PtSnS [Pca2$_1$, no. 29] was studied in r2SCAN, where its high-frequency dielectric constant equals 16.9, its ionic permittivity equals 6.36, its n equals 4.12, its linear birefringence equals 0.093, its reflectivity below the band gap equals 0.371 and its α$_e$ equals 11.7 Å³ per formula unit.

Within r2SCAN with HSE06 band edges, silicon incorporated on the aluminum sublattice in Al$_4$TiO$_8$ [C2/m, no. 12] (Wyck. 4i, x/a = 0.46, y/b = 0, z/c = 0.29) (remark: further charges may be stable; Its formation energy is below zero at every Fermi level, so either the crystal takes up this defect in bulk, or a competing phase that would limit it isn't listed) is found to have a ZPL (h⁺ capture at q = 0) of 3.17 eV, a lattice reorganization energy λ (h⁺ capture, initial q = 0) of 0.81 eV, a ⟨ħω⟩ (h⁺ capture, initial q = 0) of 90 meV, a HR factor S, lower limit (h⁺ capture, charge state 0) of 9.1, a classical nonradiative hole-trapping barrier (defect charge 0 before capture) of 1.70 eV and an emission peak energy for radiative hole capture in charge state 0 of 2.35 eV.